With r2SCAN+U, we obtain for SrCaMn$_{2}$O$_{6}$ (strontium calcium manganese oxide) (I-42m) a unit cell volume of 213.0 Å³ and a number of formula units Z of 2.

Calculations on Ti2Zn3Si (Pbam) with DFT-r2SCAN yield a unit cell volume (Z = 4) of 347.0 Å³.

With HSE06+D3, we obtain for C$_{8}$H$_{6}$Cl$_{2}$N$_{2}$ (Pca2$_{1}$) a unit cell volume (Z = 4) of 825.2 Å³ and a volume per atom of 11.46 Å³.

Calculations on chalcopyrite As$_{2}$CdGe with PET-OMat-S (machine-learned potential) yield a unit cell volume of 422.6 Å³ and a number of formula units Z of 4.

Calculations on TaVPd$_{2}$Si$_{4}$ (tantalum vanadium palladium silicide) (P4/mmm) with N12 yield a unit cell volume (8 atoms) of 110.3 Å³ and a volume per atom of 13.78 Å³.

Calculations on SSeTe2Zn4 (#160) with DFT-PBE yield a unit cell volume (hexagonal axes) of 615.8 Å³, a number of formula units Z of 3 and a volume per atom of 25.66 Å³.

With DFT-r2SCAN, we obtain for Sc$_{3}$CuO (scandium copper oxide) (Pm-3m) a unit cell volume of 80.72 Å³ and a number of atoms in the cell of 5.

Calculations on Li$_{2}$Ta$_{4}$O$_{11}$ (lithium tantalum oxide) (R-3c) with DFT-HSE06 yield a unit cell volume (hexagonal axes) of 1220 Å³ and a number of atoms in the cell of 102.

Calculations on V$_{5}$Mn$_{4}$C$_{2}$ (vanadium manganese carbide) (I4/mmm) with DFT-r2SCAN yield a unit cell volume (22 atoms) of 257.4 Å³.

Calculations on α-GeTe with PET-OMat-S (machine-learned potential) yield a unit cell volume (hexagonal axes) of 170.1 Å³ and a number of atoms in the cell of 6.

With DFT-r2SCAN, we obtain for the Ta-Zr compound Ta$_{5}$Zr (Cmmm) a unit cell volume (12 atoms) of 225.3 Å³.

Calculations on ordered Ga$_{0.5}$Al$_{0.5}$ (R-3m) with DFT (LDA) yield a unit cell volume (hexagonal axes, 6 atoms) of 97.88 Å³.

With DFT-r2SCAN, we obtain for HfZr$_{2}$AlN$_{4}$ (hafnium zirconium aluminum nitride) (Pmm2) a unit cell volume of 89.09 Å³ and a number of atoms in the cell of 8.

With DFT-r2SCAN, we obtain for BaLiAgGeSe4 (I-4) a unit cell volume (16 atoms) of 421.4 Å³.

Calculations on the Ag-Au-Zn compound AgAu$_{3}$Zn$_{6}$ (P2$_{1}$/m) with DFT-r2SCAN yield a unit cell volume (20 atoms) of 306.8 Å³ and a volume per atom of 15.34 Å³.

Calculations on Bi$_{6}$Br$_{4}$O$_{6}$Te (R-3m) with DFT-HSE06 yield a unit cell volume (hexagonal axes) of 1213 Å³ and a number of atoms in the cell of 51.